{"formula": "L12 Ni3Fe", "sg": "Pm-3m", "xc": "DFT (PBEsol)", "cell volume V (4 atoms) [Å³]": 42.46}
{"formula": "AsP6Sb5", "sg": "No. 157", "xc": "r²SCAN+D3(BJ)", "volume of the conventional unit cell (12 atoms) [Å³]": 321.6}
{"formula": "CPd3", "sg": "No. 182", "xc": "r2SCAN meta-GGA", "conventional cell volume (Z = 2) [Å³]": 105.2}
{"formula": "Se5Zr", "sg": "No. 63", "xc": "vdW-DF2", "cell volume [Å³]": 714.5, "number of formula units Z": 4, "volume per atom [Å³]": 29.77}